DFT results

r2SCAN predicts that PrKO₂ (#166) (calculated at 300 K) has a phononic part of the thermal conductivity of 5.9 W/(m·K), a κ_L (isotopically pure) of 6.0 W/(m·K), a κ_lat (grain size 100 nm) of 4.3 W/(m·K), a phonon thermal diffusivity D_ph of 2.9 mm²/s, an isochoric volumetric heat capacity of 2.02 MJ/(m³ K) and a specific-heat-weighted anharmonic phonon linewidth in percent of frequency of 2.7.